DFT results

crystal & symmetry & theory & remark & result \\
\hline
P-3m1 Ta2C(01-11) on P63/mmc K3As(10-10), fit 2 & - & r2SCAN+rVV10 & - & minimum interfacial distance 2.66 Å; potential step due to the interface dipole 3.02 eV \\
CuPd3Ca2Sb4 & P-4m2 & r²SCAN & - & modulus of the copper nuclear quadrupole coupling e²Qq/h 1.44 MHz; highest ν_NQR(Cu) 0.718 MHz \\
AlPd2La5 & I4/mcm & r²SCAN & metallic, and in good metals electrons carry most of the heat & Pugh ratio (K/G) 3.45; longitudinal elastic wave velocity (v_l) 3.11 km/s; transverse acoustic velocity 1.42 km/s; v_m 1.61 km/s; Θ_D 156 K; κ_ph,min 0.35 W m⁻¹ K⁻¹ \\
ZnCeSbN & P4/nmm & r²SCAN & - & formation energy per atom -1.01 eV/atom \\
C6H16GaNO & P21 & r2SCAN+rVV10 & - & average electron effective mass 1.50 mₑ \\
YTe3 & Cmcm & r2SCAN+rVV10 & - & average second-order on-site IFC of Y atoms 84 N/m; average second-order on-site IFC of Te atoms 81 N/m \\
Fm-3m Rh2P(110) on P-4m2 CdZnTe2(100) [zincblende (110)] & - & r2SCAN+rVV10 & - & minimum interfacial distance 2.62 Å; potential step due to the interface dipole 0.38 eV \\
Ti5CuGa3 & P63/mcm & r²SCAN & metallic, and in good metals electrons carry most of the heat & Pugh ratio (K/G) 1.61; longitudinal elastic wave velocity (v_l) 6.12 km/s; transverse acoustic velocity 3.57 km/s; v_m 3.96 km/s; Θ_D 472 K; κ_ph,min 1.2 W m⁻¹ K⁻¹ \\
W5Nb2Ta & I4/mmm & r²SCAN & - & volume-specific absorption cross-section σ_abs/V of a small sphere in H₂O (400–700 nm) 12 μm²/μm³; volume-specific absorption cross-section σ_abs/V of a small sphere in H₂O (700–1350 nm) 4.2 μm²/μm³ \\
MoZn2YO6 & Pca21 & r²SCAN & - & V/N 12.1 Å^3/atom \\
P2N6H10S & P21/c & r2SCAN+rVV10 & - & average electron effective mass 0.48 mₑ \\
Au3Ge2Bi2 & C2/m & r2SCAN+rVV10 & - & volume-specific absorption cross-section σ_abs/V of a small sphere in H₂O (400–700 nm) 14 μm²/μm³; volume-specific absorption cross-section σ_abs/V of a small sphere in H₂O (700–1350 nm) 3.2 μm²/μm³ \\